First-principles data

DFT (r2SCAN) run on amorphous Co80P12W8 (remark: a learned potential made the glass; some cells are partly ordered) finished: harmonic c_V at 100 K = 0.203 J/(g K), harmonic c_V at 150 K = 0.275 J/(g K), harmonic c_V at 200 K = 0.313 J/(g K), harmonic c_V at 250 K = 0.334 J/(g K), harmonic c_V at 300 K = 0.347 J/(g K), harmonic c_V at 400 K = 0.361 J/(g K)
r²SCAN+rVV10 run on Te-Ge-In glass (23 at.% Ge and 15 at.% In, balance Te) (remark: a learned potential made the glass) finished: harmonic c_V at 100 K = 0.178 J/(g K), harmonic c_V at 150 K = 0.199 J/(g K), harmonic c_V at 200 K = 0.208 J/(g K), harmonic c_V at 250 K = 0.212 J/(g K), harmonic c_V at 300 K = 0.215 J/(g K), harmonic c_V at 400 K = 0.217 J/(g K)
r²SCAN+rVV10 run on amorphous Ga36In32Zn32 oxide (remark: a learned potential made the glass) finished: harmonic c_V at 100 K = 0.199 J/(g K), harmonic c_V at 150 K = 0.286 J/(g K), harmonic c_V at 200 K = 0.352 J/(g K), harmonic c_V at 250 K = 0.401 J/(g K), harmonic c_V at 300 K = 0.436 J/(g K), harmonic c_V at 400 K = 0.481 J/(g K)
r²SCAN+rVV10 run on SiB1.611C0.167 glass (2.074 g/cm3) (remark: a learned potential made the glass) finished: harmonic c_V at 500 K = 1.20 J/(g K), harmonic c_V at 600 K = 1.27 J/(g K)
r²SCAN+rVV10 run on aluminum silicon lanthanum oxide glass (Al0.59Si0.22La0.19O1.61) (remark: a learned potential made the glass) finished: harmonic c_V at 500 K = 0.732 J/(g K), harmonic c_V at 600 K = 0.769 J/(g K)
DFT (r2SCAN) run on Co-B-C glass (23 at.% B and 7 at.% C, balance Co) (remark: a learned potential made the glass) finished: harmonic c_V at 100 K = 0.217 J/(g K), harmonic c_V at 150 K = 0.319 J/(g K), harmonic c_V at 200 K = 0.386 J/(g K), harmonic c_V at 250 K = 0.431 J/(g K), harmonic c_V at 300 K = 0.462 J/(g K), harmonic c_V at 400 K = 0.499 J/(g K)
r²SCAN+rVV10 run on titanium niobium lanthanum zirconium oxide glass (Ti0.62Nb0.23La0.1Zr0.05O2.065) (remark: a learned potential made the glass) finished: harmonic c_V at 100 K = 0.211 J/(g K), harmonic c_V at 150 K = 0.331 J/(g K), harmonic c_V at 200 K = 0.425 J/(g K), harmonic c_V at 250 K = 0.496 J/(g K), harmonic c_V at 300 K = 0.549 J/(g K), harmonic c_V at 400 K = 0.617 J/(g K)
r²SCAN+rVV10 run on titanium zinc barium tantalum oxide glass (Ti0.45Zn0.31Ba0.15Ta0.09O1.585) (remark: a learned potential made the glass) finished: harmonic c_V at 100 K = 0.207 J/(g K), harmonic c_V at 150 K = 0.303 J/(g K), harmonic c_V at 200 K = 0.376 J/(g K), harmonic c_V at 250 K = 0.431 J/(g K), harmonic c_V at 300 K = 0.471 J/(g K), harmonic c_V at 400 K = 0.522 J/(g K)
r²SCAN+rVV10 run on zirconium hafnium tantalum titanium oxide glass (Zr0.31Hf0.28Ta0.23Ti0.18O2.115) (remark: a learned potential made the glass) finished: harmonic c_V at 500 K = 0.425 J/(g K), harmonic c_V at 600 K = 0.440 J/(g K)
r²SCAN+rVV10 run on Te-Se-Si-Ge glass (35 at.% Se, 10 at.% Si and 6 at.% Ge, balance Te) (remark: a learned potential made the glass; the alloy has partly unmixed) finished: harmonic c_V at 100 K = 0.187 J/(g K), harmonic c_V at 150 K = 0.214 J/(g K), harmonic c_V at 200 K = 0.229 J/(g K), harmonic c_V at 250 K = 0.237 J/(g K), harmonic c_V at 300 K = 0.242 J/(g K), harmonic c_V at 400 K = 0.248 J/(g K)
r²SCAN+rVV10 run on tin gallium zinc oxide glass (Sn0.63Ga0.22Zn0.15O1.74) (remark: a learned potential made the glass) finished: harmonic c_V at 100 K = 0.169 J/(g K), harmonic c_V at 150 K = 0.253 J/(g K), harmonic c_V at 200 K = 0.319 J/(g K), harmonic c_V at 250 K = 0.368 J/(g K), harmonic c_V at 300 K = 0.404 J/(g K), harmonic c_V at 400 K = 0.451 J/(g K)
DFT (r2SCAN) run on Ni-Si glass (27 at.% Si, balance Ni) (remark: a learned potential made the glass; some cells are partly ordered) finished: harmonic c_V at 500 K = 0.474 J/(g K), harmonic c_V at 600 K = 0.480 J/(g K)
DFT (r2SCAN) run on Fe-P-B-W glass (12 at.% P, 11 at.% B and 5 at.% W, balance Fe) (remark: a learned potential made the glass) finished: harmonic c_V at 500 K = 0.435 J/(g K), harmonic c_V at 600 K = 0.442 J/(g K)
r²SCAN+rVV10 run on (Al0.85La0.15)2O3 glass (remark: a learned potential made the glass) finished: harmonic c_V at 100 K = 0.205 J/(g K), harmonic c_V at 150 K = 0.337 J/(g K), harmonic c_V at 200 K = 0.451 J/(g K), harmonic c_V at 250 K = 0.544 J/(g K), harmonic c_V at 300 K = 0.617 J/(g K), harmonic c_V at 400 K = 0.717 J/(g K)
r²SCAN+rVV10 run on amorphous Si23As11Se58Te8 (remark: a learned potential made the glass) finished: harmonic c_V at 500 K = 0.340 J/(g K), harmonic c_V at 600 K = 0.344 J/(g K)
r²SCAN+rVV10 run on silicon potassium oxide glass (Si0.71K0.29O1.565) (remark: a learned potential made the glass) finished: harmonic c_V at 100 K = 0.322 J/(g K), harmonic c_V at 150 K = 0.457 J/(g K), harmonic c_V at 200 K = 0.566 J/(g K), harmonic c_V at 250 K = 0.656 J/(g K), harmonic c_V at 300 K = 0.731 J/(g K), harmonic c_V at 400 K = 0.845 J/(g K)